First-principles data

Formula; Symmetry; Case; experiment; Theory; Remark; Result
CsHg; P1̄; -; density 5.91 g/cm³ (KHg type, triclinic); r2SCAN meta-GGA; -; "shear modulus 2.8 GPa; Young's modulus (Y) 7.4 GPa; Poisson's coefficient ν 0.33; crystal density 5.67 g/cm³; bulk modulus 7.3 GPa; universal anisotropy 1.6"
CaGa₂As₂; P6₃/mmc; -; -; r²SCAN with spin–orbit coupling; The undoped crystal's own electrons and holes change the coefficient by 10 μV/K or more up to 10¹⁸ per cm³ at 600 K and up to 10¹⁹ at 900 K, and the second set's often at heavier doping and lower temperature too. Those values hang on the gap, and on giving electrons and holes the same relaxation time. r2SCAN usually makes a gap too narrow. HSE06 gives these bands a gap of 0.47 eV; "a-axis Seebeck coefficient α_a (undoped, T = 300 K) -174 uV/K; a-axis Seebeck coefficient α_a (undoped, T = 600 K) -148 uV/K; a-axis Seebeck coefficient α_a (undoped, T = 900 K) -161 uV/K; thermopower S (undoped, c direction, 600 K) 160 uV/K; thermopower S (undoped, c direction, 900 K) 128 uV/K"
LaPtBiO₆; P312; -; -; r2SCAN meta-GGA; -; E_form -1.69 eV atom⁻¹
BaAg₂Se₂; Pnma; -; -; r²SCAN+rVV10 shifted to the HSE06 gap; -; "index of refraction along a at a wavelength of 589 nm 3.13; refractive index along the b axis at 589 nm 2.77; refractive index n in the crystallographic c direction at λ = 589 nm 3.34"
BaCrSe₃; Pm3̄m; -; -; DFT (PBEsol); not the ground state; lowest optical-branch frequency at the BZ center (negative for an imaginary mode) -137.1 cm⁻¹
sulvanite-type copper vanadium telluride (100) surface; P4̄3m; against: TiO2; -; HSE06, as a correction to r²SCAN+rVV10; -; "surface HSE06 ionization potential 4.61 eV; surface HSE06 electron affinity 3.51 eV"
ScHfNi₄Si₂; Amm2; -; -; DFT-LDA; -; DOS within ~0.2 eV of E_F 0.506 states/eV per atom
diopside-type CaMgGe₂O₆; -; -; -; r2SCAN meta-GGA; -; "electric field gradient (EFG) V_zz at calcium nuclei 3.07 ×10²¹ V/m²; EFG asymmetry parameter η at the Ca site 0.80; absolute value of eQV_zz/h at the calcium nucleus 3.03 MHz; highest pure quadrupole resonance frequency of calcium 0.605 MHz; electric field gradient (EFG) V_zz at magnesium nuclei -3.25 ×10²¹ V/m²; EFG asymmetry parameter η at the Mg site 0.05"
Au₃Cu; Pm3̄m; [110], [001] shear strain component = +2.4%; -; EAM (force field); -; lowest optical-branch frequency at the BZ center (negative for an imaginary mode) 81.82 cm⁻¹
marcasite iron ditelluride; -; -; -; WC; without LO-TO splitting; maximum zone-center phonon frequency (no LO-TO splitting) 269 cm⁻¹
Sr₈CaP₆; R3̄; -; -; r²SCAN with spin–orbit coupling; -; "valence-band spin-splitting energy 0.00 meV; VB spin-splitting coefficient α 0.00 eV Å; conduction-band spin splitting 0.00 meV; conduction-band spin-splitting coefficient α 0.00 eV Å"
ScCo₄Zn; F4̄3m; -; -; r2SCAN meta-GGA; -; "ħω_p 4.53 eV; r.m.s. Fermi speed 3.20 ×10⁵ m/s; figure of merit ρ_0λ 8.96 ×10⁻¹⁶ Ω m²; current spin polarization 25 %"
SrMg6Au4; P-6m2; -; -; r2SCAN meta-GGA; -; density of states at the Fermi level with spin-orbit coupling 0.44 per eV per atom
Ga₂B₃P₅; Imm2; -; -; DFT (PBEsol); -; "shear modulus (VRH average) 93.67 GPa; E_Hill 224.0 GPa; Poisson's ratio (Voigt–Reuss–Hill average) 0.196; calculated Vickers hardness (empirical relation) 14.14 GPa; isotropic aggregate V_P 8.136 km/s; speed of sound (shear waves, polycrystal) 5.005 km/s"
strontianite (strontium carbonate); -; -; formation enthalpy -1218.4 kJ/mol (298 K); BLYP; -; E_form -2.33 eV atom⁻¹
Co₂MnSe₄; C2/m; T = 600 K; -; r2SCAN meta-GGA; -; "median phonon group velocity (heat-carrying modes, κ_max direction) 1.8 km/s; median relaxation time τ of the heat carriers in the direction of maximum thermal conductivity 2.9 ps"
Mg5Au2Zn; Pbam; -; -; r2SCAN meta-GGA; -; "reflectance at a wavelength of 450 nm 79 %; reflectance at a wavelength of 550 nm 80 %; reflectance at a wavelength of 633 nm 82 %; reflectance at a wavelength of 650 nm 82 %"
IrPtSn₄ (101) surface; P4/mmm; film 14.8 angstroms in thickness; -; r2SCAN meta-GGA; -; DOS within ~0.2 eV of E_F 0.272 states/eV per atom
NaCaVO₄; Cmcm; -; -; r²SCAN shifted to the HSE06 gap; -; "long-wavelength index of refraction 1.84; optical permittivity ε_opt 3.40; 589 nm refractive index 1.88; long-wavelength Δn 0.068; Δn(589 nm) 0.073; Abbe number 31"
a-Ge₄₇As₈Se₄₅; -; -; -; r²SCAN+rVV10; a learned potential made the glass; "phonon heat capacity C_v(100 K) in the harmonic approximation 0.226 kJ/(kg K); phonon heat capacity C_v(150 K) in the harmonic approximation 0.272 kJ/(kg K); phonon heat capacity C_v(200 K) in the harmonic approximation 0.294 kJ/(kg K); phonon heat capacity C_v(250 K) in the harmonic approximation 0.306 kJ/(kg K); phonon heat capacity C_v(300 K) in the harmonic approximation 0.313 kJ/(kg K); phonon heat capacity C_v(400 K) in the harmonic approximation 0.320 kJ/(kg K)"
CaLaMgAl₂Si₃O₁₂(OH); P2₁/m; -; -; r2SCAN meta-GGA; -; average Bader volume of O 14.0 Å³
La₂Ge₅; Cmmm; -; -; r2SCAN meta-GGA; -; "average Bader charge of La 1.46 e; average Bader charge of Ge -0.58 e"
lanthanum oxytelluride; I4/mmm; tellurium self-interstitial; -; r²SCAN with HSE06 band edges; -; "charge-state transition level (+2/+1) referenced to the VBM 0.59 eV; charge-state transition level (+2/+1) under the CBM 2.19 eV; charge-state transition level (+1/0) referenced to the VBM 0.70 eV; charge-state transition level (+1/0) under the CBM 2.08 eV"
Pt0.5Pd0.5S; P42/m; random alloy; -; r2SCAN meta-GGA; -; volume 17.3 Å^3/atom